Computed values

crystal; space group; case; functional; Pd–host binding energy for a single guest atom [eV]; partial atomic volume of a single added Pd atom [Å^3]; change in total magnetization of the cell upon insertion of one Pd atom [μB]
monoclinic SeTe2Zn3; #9; palladium interstitial (Pd_i); r2SCAN+rVV10; -0.93; 11.3; 0.00